DFT results

Cs<sub>6</sub>AlSb<sub>3</sub> (space group P2<sub>1</sub>/m) by DFT (PBEsol) => cell volume V (20 atoms) 858.2 Å³
V2CrRe (space group Fm-3m) by r2SCAN meta-GGA => cell volume V (16 atoms) 213.3 Å³, volume per atom 13.33 Å³
La8S11 (space group Cmcm) by r2SCAN+rVV10 => cell volume V 2035 Å³, number of formula units Z 4, volume per atom 26.77 Å³
TaNbC<sub>2</sub> (space group P4/mmm) by PET-OMat-S (machine-learned potential) => cell volume V 45.31 Å³, number of formula units Z 1
Ni<sub>8</sub>Zn<sub>3</sub>Si<sub>13</sub> (space group R-3) by r2SCAN meta-GGA => cell volume V (hexagonal axes) 1891 Å³, number of atoms in the cell 144
Mg<sub>3</sub>BeO<sub>4</sub> (space group P6<sub>3</sub>mc) by mBEEF => cell volume V 166.2 Å³, number of formula units Z 2
TaCr2MnO8 (space group Cm) by DFT (PBEsol) => cell volume V (Z = 2) 277.6 Å³
AgNbO3 (space group R-3) by r2SCAN+U => cell volume V (hexagonal axes) 405.0 Å³, number of atoms in the cell 30
BaSrZrTiO6 (space group P4/nmm) by HSE06 hybrid DFT => cell volume V 265.0 Å³, number of formula units Z 2
Y<sub>6</sub>PdCu<sub>5</sub> (space group Cmmm) by DFT (PBEsol) => cell volume V 485.4 Å³, number of formula units Z 2, volume per atom 20.23 Å³
InS (space group I4/mmm) by HSE06 hybrid DFT => cell volume V (8 atoms) 177.8 Å³
SrZn2P2 (space group P-3m1) by DFT (PBEsol) => cell volume V 99.63 Å³, number of atoms in the cell 5
CSe2 (space group P63/mmc) by r2SCAN+rVV10 => cell volume V (Z = 2) 99.15 Å³
spinel MgIn<sub>2</sub>S<sub>4</sub> by PBEsol+D3(BJ) => cell volume V (56 atoms) 1207 Å³, volume per atom 21.56 Å³
Bi<sub>2</sub>O<sub>2</sub>Te (space group I4/mmm) by DFT (PBE) => cell volume V (10 atoms) 208.4 Å³, volume per atom 20.84 Å³
HfTa<sub>3</sub>C<sub>4</sub> (space group P2/c) by r2SCAN meta-GGA => cell volume V 182.4 Å³, number of atoms in the cell 16
MnIr<sub>2</sub> (space group I4<sub>1</sub>/amd) by r2SCAN meta-GGA => cell volume V (Z = 8) 332.2 Å³, volume per atom 13.84 Å³
BaSrTi<sub>2</sub>O<sub>6</sub> (space group P4/mmm) by DFT (PBEsol) => cell volume V 121.8 Å³, number of atoms in the cell 10, volume per atom 12.18 Å³
KGeO<sub>2</sub>H (space group Cmcm) by r2SCAN meta-GGA => cell volume V (20 atoms) 335.8 Å³
InGa<sub>3</sub>N<sub>4</sub> (space group P1) by DFT (PBEsol) (remark: doubtful: it relaxed to a cell whose proportions differ from the given one's by over 8%) => cell volume V 98.74 Å³, number of formula units Z 1
Sc4O4I3Br (space group Cm) by SevenNet-0+D3(BJ) (machine-learned potential) => cell volume V 514.4 Å³, number of formula units Z 2, volume per atom 21.43 Å³
BaSiAs<sub>2</sub> (space group I-42d) by HSE06+D3 => cell volume V (Z = 4) 407.2 Å³
InB<sub>6</sub>N<sub>7</sub> (space group Fmm2) by GFN1-xTB (tight binding) => cell volume V (Z = 4) 574.8 Å³
BiSb<sub>3</sub>STe<sub>5</sub> (space group Pm) by rVV10 => cell volume V 332.3 Å³, number of formula units Z 1